crystal, symmetry, theory, wavenumber of the lowest-lying optical phonon at the Brillouin zone centre (negative if imaginary) [cm^-1]
lanthanum zinc oxide La2ZnO4, I4/mmm, PET-OMat-S (machine-learned potential), 112.5